DFT results

r2SCAN+rVV10 gives an As2Te2Se(0001) slab (R-3m) (terminated by Te over As) an outward displacement of the outermost Te atoms relative to the slab centre of -0.02 angstrom.
r2SCAN meta-GGA predicts that a Heusler Co2TaAl(110) slab (terminated by Co2TaAl over Co2TaAl) has an outward displacement of the outermost Co atoms relative to the slab centre of -0.13 angstrom, an outward displacement of the outermost Ta atoms relative to the slab centre of -0.01 angstrom and an outward displacement of the outermost Al atoms relative to the slab centre of 0.05 angstrom.
r2SCAN+U predicts that the (101) facet of FeIn3Ti2O10 (iron indium titanium oxide) (P21) (terminated by O over 2 O) has an outward displacement of the outermost O atoms relative to the slab centre of 0.03 angstrom.
r2SCAN meta-GGA gives the (101) facet of YGe (yttrium germanide) (I41/amd) (terminated by Y over Ge and Y) an outward displacement of the outermost Y atoms relative to the slab centre of -0.18 angstrom.
r2SCAN+U predicts that the (010) facet of wilhelmkleinite (ZnFe2(AsO4)2(OH)2) (terminated by OH (out of FeAsO3H) over O, FeAsO2 (out of FeAsO3H), O, Zn, O and FeAsO3H) has an outward displacement of the outermost H atoms relative to the slab centre of 0.39 angstrom and an outward displacement of the outermost O atoms relative to the slab centre of 0.06 angstrom.
r2SCAN meta-GGA predicts that the (11-20) facet of Eu-Co-Al compound EuCo2Al9 (P6/mmm) (terminated by a half layer of Al over 2 Al and EuCo2Al3) has an outward displacement of the outermost Al atoms relative to the slab centre of -0.20 angstrom.